DFT results

CsB<sub>5</sub>O<sub>6</sub>(OH)<sub>4</sub>·2H<sub>2</sub>O in #15 / r2SCAN+rVV10 / exfoliation energy without layer relaxation 42.2 meV Å⁻² / d<sub>interlayer</sub> (bulk) 6.00 Å / shortest interlayer contact distance d<sub>min</sub> 1.71 Å
Cd2Zn2SeTe3 in P-4m2 / AK13 / reciprocal of the direction-averaged inverse hole effective mass 0.346 m0 / median energy of optical transitions 5.197 eV
ThIrAl in P31m, Ni substituting for Ir (next to 3 Al and 6 Th), 1 in 9 / DFT-LDA / density of electronic states g(E) within roughly 0.4 eV on either side of the Fermi level 0.639 states/eV per atom
Mg(CH<sub>2</sub>N<sub>5</sub>)<sub>2</sub>·4H<sub>2</sub>O in #2 / r2SCAN+rVV10 / effective electron mass at 20° to the ab-plane normal 2.5 m0 / electron effective mass m<sub>e</sub>* at 12° to [110] 5.1 m0 / electron effective mass m<sub>e</sub>* at 11° to [1−1−1] 12 m0
Sr5GeBi2 in Pnma / r2SCAN+rVV10 / convex hull distance ΔE<sub>hull</sub> 0.0 meV per atom / energy of cohesion 3.34 eV per atom / calculated density 5.27 g/cm^3 / ΔH<sub>f</sub> (incl. SOC) -0.969 eV per atom
SnSe(010) (Cmcm)/BaSnO<sub>3</sub>(100) (Pm-3m) junction / r2SCAN+rVV10 / work of separation 1.20 J/m^2 / shortest film–substrate distance 2.74 Å / interface dipole Δ -0.185 eV
Zr<sub>2</sub>B in #160 / GGA-PBEsol / e-ph resistivity at 300 K (I ∥ ab) 58.14 μΩ cm / phonon contribution to the c-axis resistivity at 300 K 250.2 μΩ cm / electron-phonon coupling parameter 0.856 / mean free path of electrons at 300 K 2.454 nm
SrAg<sub>6</sub>In<sub>2</sub> in #123 / r2SCAN meta-GGA / reflectivity at 450 nm 71 % / reflectivity at 550 nm 74 % / reflectivity at 633 nm 76 % / reflectivity at 650 nm 76 %
Zn2I3Br in Pmm2 / r2SCAN+rVV10 shifted to the HSE06 gap / static refractive index n(0) 2.06 / electronic contribution to the dielectric constant 4.26 / refractive index n (λ = 589 nm) 2.14 / Δn(λ → ∞) 0.046 / Δn at 589 nm 0.056 / Abbe number 20
BaAg<sub>2</sub>O<sub>2</sub> in #141, Ag vacancy (V<sub>Ag</sub>) / r2SCAN with HSE06 band edges / zero-phonon line (ZPL) for electron capture at q = 0 2.59 eV / Franck–Condon shift for electron capture at charge 0 0.46 eV / average vibrational quantum for electron capture by a centre of charge 0 38 meV / lower bound on the Huang–Rhys factor S for electron capture in charge state 0 12.3 / classical barrier for nonradiative electron capture in the 0 charge state 2.46 eV / luminescence band maximum for radiative capture of an electron by the defect with charge 0 2.13 eV
ScRh<sub>3</sub>Ga<sub>2</sub> in #164 / r2SCAN meta-GGA / theoretical electronic band gap 0.00 eV
K2In2Sb2O in C2/m / r2SCAN+rVV10 / enthalpy of formation -0.83 eV per atom